Computed values

formula & space group & method & remark & result \\
\hline
CsInCl3 & Fm-3m & GGA-PBEsol & - & cell volume V (Z = 8) 1290 Å³ \\
Sn$_2$PbInTi$_8$ & Imm2, orthorhombic & GGA-PBEsol & - & cell volume V 429.1 Å³; number of formula units Z 2 \\
ZrNbTa2SiGe & Imm2 & GAM & - & cell volume V (Z = 4) 414.6 Å³; volume per atom 17.27 Å³ \\
NiBaF$_4$ & Cmc2$_1$, orthorhombic & GGA-PBE & - & cell volume V 364.1 Å³; number of formula units Z 4 \\
RbAlAs2 & Fmmm & r2SCAN+rVV10 & - & cell volume V 917.1 Å³; number of formula units Z 8; volume per atom 28.66 Å³ \\
Zr8V & I4/mmm & MACE-MPA-0 (machine-learned potential) & not the ground state & cell volume V (18 atoms) 401.7 Å³; volume per atom 22.32 Å³ \\
ZnCu$_2$Sc & P4/mmm, tetragonal & HSE06 hybrid DFT & - & cell volume V 60.90 Å³; number of formula units Z 1 \\
CuZr$_2$ & I4/mcm, tetragonal & r2SCAN meta-GGA & - & cell volume V (12 atoms) 228.1 Å³ \\
GaLuB$_4$ & Cmmm, orthorhombic & GGA-PBEsol & - & cell volume V (24 atoms) 238.6 Å³ \\
NiLaB & Cmce, orthorhombic & r2SCAN meta-GGA & - & cell volume V 405.6 Å³; number of atoms in the cell 24 \\
Sr2LuInTe4 & P2/m & PBEsol+D3 & - & cell volume V 260.7 Å³; number of atoms in the cell 8 \\
cubic double perovskite MoZnSr$_2$O$_6$ & - & GGA-PBEsol & - & cell volume V 493.2 Å³; number of formula units Z 4 \\
Rh2Pd13 & P-1 & SevenNet-l3i5 (machine-learned potential) & - & cell volume V (Z = 1) 229.1 Å³ \\
KIO$_4$ & I4$_1$/a, tetragonal & HSE06 hybrid DFT & - & cell volume V (Z = 4) 429.1 Å³; volume per atom 17.88 Å³ \\
Ga$_3$Cu$_2$K & Cmcm, orthorhombic & r2SCAN meta-GGA & - & cell volume V 437.0 Å³; number of atoms in the cell 24; volume per atom 18.21 Å³ \\
PtVS$_2$Se$_2$ & P-3m1, trigonal & PBE+D3(BJ) & - & cell volume V 224.3 Å³; number of formula units Z 2; volume per atom 18.69 Å³ \\
FeAl2O4 & Fd-3m & r2SCAN+D3 & D3 may have made this false & cell volume V 533.7 Å³; number of atoms in the cell 56 \\
CoPtCu5 & Cm & PET-OMat-S (machine-learned potential) & - & cell volume V (14 atoms) 172.9 Å³; volume per atom 12.35 Å³ \\
N & P63/mmc & HSE06+D3 & doubtful: two programs disagree under rev-vdW-DF2 & cell volume V 86.45 Å³; number of atoms in the cell 4; volume per atom 21.61 Å³ \\
ZrPt2Sn & P42/mmc & r2SCAN+SOC & - & cell volume V 301.0 Å³; number of atoms in the cell 16; volume per atom 18.81 Å³ \\
HgCdSeTe & Pmm2, orthorhombic & PET-OMat-S (machine-learned potential) & - & cell volume V 133.8 Å³; number of formula units Z 1; volume per atom 33.46 Å³ \\
Sc9Mg3O2 & P-3m1 & r2SCAN meta-GGA & - & cell volume V (Z = 1) 277.9 Å³ \\
MnHg$_2$Te$_3$ & Imm2, orthorhombic & r2SCAN meta-GGA & - & cell volume V (12 atoms) 407.3 Å³; volume per atom 33.94 Å³ \\
Co$_4$Fe$_5$Ge & C2/m, monoclinic & r2SCAN meta-GGA & - & cell volume V (20 atoms) 230.8 Å³ \\
BaMg2P2 & P-3m1 & PET-OMat-S (machine-learned potential) & - & cell volume V 127.3 Å³; number of atoms in the cell 5 \\
LiCa$_2$C$_3$H & P4/mbm, tetragonal & GGA-PBE & - & cell volume V (14 atoms) 174.7 Å³ \\
Al$_3$Pt$_2$Ru$_2$Ti & P4mm, tetragonal & MACE-MPA-0 (machine-learned potential) & - & cell volume V 114.0 Å³; number of formula units Z 1; volume per atom 14.25 Å³ \\
Al$_2$Co$_2$Ti & I4/mmm, tetragonal & GGA-PBE & - & cell volume V 134.1 Å³; number of formula units Z 2 \\
TaZr$_3$C$_4$ & Pm-3m, cubic & PET-MAD-S 1.6 (machine-learned potential) & - & cell volume V (8 atoms) 100.3 Å³; volume per atom 12.54 Å³ \\
RhAuS$_2$ & P2/c, monoclinic & optB88-vdW & - & cell volume V 152.7 Å³; number of atoms in the cell 8; volume per atom 19.09 Å³ \\
SnPt$_4$La & F-43m, cubic & r2SCAN meta-GGA & - & cell volume V 458.2 Å³; number of atoms in the cell 24 \\
ZnCoF4 & Cmmm & GGA-PBEsol & - & cell volume V 138.6 Å³; number of atoms in the cell 12 \\